Computed values

Q: What does PBEsol give for monoclinic Mn₂Co₂Ni₅ (space group C2/m) (remark: another spin order may be lower)?
A: The net moment is 11.16 μB/formula unit.

Task: estimate the r2SCAN result for hexagonal W₂Fe₃P (space group P6₃/mmc).
Answer: magnetic moment 0.00 μB per formula unit

Q: What does r2SCAN give for tetragonal RbIn₈As₇Te₂ (space group P-4m2)?
A: The magnetic moment is 0.00 μB/formula unit.

Task: estimate the r²SCAN+rVV10 result for PaI4 (space group C2/c).
Answer: total magnetic moment 0.00 μB/formula unit

Q: What does r2SCAN give for monoclinic YAlB₂O₆ (space group C2/c)?
A: The net magnetic moment is 0.00 μB/formula unit.

Q: What does r2SCAN give for orthorhombic Ta₃Be₂Si (space group Cmcm)?
A: The total magnetic moment is 0.00 μB/formula unit.

Q: What does r2SCAN give for rhombohedral Pt₂Ag₃ (space group R-3m)?
A: The magnetic moment is 0.00 μB/formula unit.

Task: estimate the r2SCAN result for hexagonal LaMg₃Ru₂ (space group P6/mmm).
Answer: total spin moment per formula unit 1.46 μB

Q: What does r²SCAN+rVV10 give for trigonal SO₃ (sulfur trioxide) (space group P3₁)?
A: The net moment per formula unit is 0.00 μB.

Task: estimate the r²SCAN+rVV10 result for monoclinic TiSnF₈ (space group P2/c).
Answer: magnetic moment 0.00 μB/formula unit

Task: estimate the r2SCAN result for trigonal Ca₃TeO₆ (calcium orthotellurate) (space group P-31c).
Answer: magnetic moment 0.00 μB/formula unit

Task: estimate the r2SCAN result for trigonal AgCdFeF₆ (space group P321) (remark: another spin order may be lower).
Answer: net magnetic moment 5.00 μB per formula unit

Q: What does MS-PBEl give for BaCa3Ru4O12 (space group Pm) (remark: doubtful; another spin order may be lower)?
A: The net moment is 8.00 μB/formula unit.

Task: estimate the r2SCAN result for gamma-vanadium dihydride (space group Fm-3m).
Answer: total spin moment per formula unit 0.00 μB

Task: estimate the r2SCAN result for NbOF3 (space group Cmcm).
Answer: net moment 0.00 μB/formula unit

Q: What does r2SCAN give for tetragonal BaAg₂Ge₂ (space group I4/mmm)?
A: The net magnetic moment is 0.00 μB per formula unit.

Task: estimate the r2SCAN result for orthorhombic Ca₂Al₂O₅ (dicalcium aluminate) (space group Ima2).
Answer: magnetic moment per formula unit 0.00 μB

Q: What does HSE06 give for CoMnS3 (space group P21/m) (remark: another spin order may be lower)?
A: The net magnetic moment is 4.0 μB per formula unit.

Q: What does rev-vdW-DF2 give for monoclinic NaNbOBr₄ (space group C2)?
A: The total spin moment per formula unit is 0.00 μB.

Q: What does vdW-DF give for orthorhombic MnCuSn (space group Pnma) (remark: another spin order may be lower)?
A: The total magnetic moment per formula unit is 3.42 Bohr magnetons.

Q: What does r2SCAN give for Mn2Pd2B (space group P4/mmm)?
A: The magnetic moment is 0.00 μB/formula unit.

Task: estimate the HSE06 result for rhombohedral SnReF₆ (space group R-3) (remark: other calculations of this phase find no net moment).
Answer: total magnetic moment per formula unit 3.00 μB

Task: estimate the PBE result for orthorhombic CsTaB₂O₆ (space group Pmn2₁).
Answer: total magnetic moment 0.00 μB/formula unit

Task: estimate the r2SCAN result for BiF3 (space group Pnma).
Answer: magnetic moment per formula unit 0.00 μB